Calculated properties

Compound  Space group  System  Method  Remark  Result  observed
Ag2HgSnTeS3  Cm  (010) surface  r2SCAN  -  specific surface energy 0.32 J m⁻²  -
GdBrF2  R-3m  -  r²SCAN + spin-orbit coupling  -  net spin magnetization 1.13 T  -
Sr3GeO  Pnma  -  HSE06 + spin-orbit coupling  -  intrinsic conductivity normalised by the relaxation time τ at 600 K 0.0037 ×10¹⁸ per Ω m s; intrinsic conductivity normalised by the relaxation time τ at 900 K 0.072 ×10¹⁸ per Ω m s  -
MnCu7  Fm-3m  at 600 K  r2SCAN  -  median mean free path of heat carriers 2.9 nm; median phonon group velocity (heat-carrying modes) 2.3 km/s; median lifetime of the phonons responsible for heat conduction 1.3 ps  -
Ba2MgBi2  Ibam  -  r²SCAN+rVV10  -  B/G 2.00; P-wave velocity VP 2.94 km/s; transverse wave speed cT 1.61 km/s; average speed of sound 1.79 km/s; T_Debye 157 K; κL,min 0.30 W/mK  -
Al2SiTe  I-42d  -  HSE06 + spin-orbit coupling  -  intrinsic thermopower at 900 K -107 μV K⁻¹  -
Sr6Ta2O11  P1  -  r2SCAN  -  powder SHG coefficient 0.45 pm/V; largest nonlinear optical coefficient d with fundamental and second harmonic polarised in the same direction 0.80 pm/V; Miller coefficient 0.025 pm/V  -
BaSrMgAs2  Cmc21  -  r²SCAN and r²SCAN+rVV10  signs depend on the cell's orientation  ionic Pockels tensor component r33^ion 1.83 pm/V; ionic Pockels tensor component r42^ion -1.34 pm/V; ionic Pockels tensor component r23^ion -1.21 pm/V; ionic Pockels tensor component r13^ion -1.28 pm/V; ionic Pockels tensor component r51^ion -0.60 pm/V  -
Ba2BN2F  Pnma  holes  HSE06 + spin-orbit coupling  -  absolute Seebeck coefficient S(T = 600 K) at doping level N = 1e+18 cm⁻³ 710 μV K⁻¹; absolute Seebeck coefficient S(T = 600 K) at doping level N = 1e+19 cm⁻³ 512 μV K⁻¹; absolute Seebeck coefficient S(T = 600 K) at doping level N = 1e+20 cm⁻³ 318 μV K⁻¹; absolute Seebeck coefficient S(T = 600 K) at doping level N = 1e+21 cm⁻³ 145 μV K⁻¹  -
Zr3CuAl3Si2  P-62m  -  r²SCAN+SOC  doubtful: the average over energy may be far from the value at the Fermi level itself, and can even change the other way  density of states within about 0.2 eV of the Fermi energy 0.314 states/eV per atom  -
Fd-3m Si(100) on R-3m CaGa2As2(10-14)  -  -  r²SCAN+rVV10 with HSE06 band edges  -  VBM of Si relative to CaGa2As2 -0.784 eV; CBM of Si relative to CaGa2As2 -0.0711 eV  -
LiCl  P63/mmc  -  r2SCAN  -  ε(0) 20.7  LiCl (NaCl type, Fm-3m): static permittivity 12 (infrared reflectivity oscillator fit)
NaLi2NpO4  I-4m2  -  r²SCAN+U  -  average Bader volume of Na 7.0 Å^3; average Bader volume of Li 3.4 Å^3; average Bader volume of Np 15.3 Å^3; average Bader volume of O 15.6 Å^3  -
GaN  -  Sc–F complex (Sc_Ga–F_i)  r2SCAN  Sc_Ga–F_i can rearrange into a lower defect  metastable (0/−) charge transition level above the VBM 0.01 eV  -
cubic strontium fluoride (111) deposited on cubic indium phosphide (111)B, fit 2  -  -  r²SCAN+rVV10 with HSE06 band edges  -  VBM of SrF2 relative to InP -3.25 eV; CBM of SrF2 relative to InP 4.44 eV  the interface of SrF2 with InP: valence band offset 6.4 eV (in size, (001) face, photoemission), conduction band offset 3.46 eV (in size, (001) face, photoemission)
V12Si3As  Pmmm  -  r2SCAN  -  Drude plasma frequency 2.88 eV; Fermi-surface rms average of vF 1.87 ×10⁵ m/s; bulk resistivity × electron mean free path 12.3 ×10⁻¹⁶ Ω m²; lowest free-carrier plasma energy 2.84 eV; largest intraband plasma frequency 2.91 eV; ρλ product along the best axis 11.9 ×10⁻¹⁶ Ω m²  -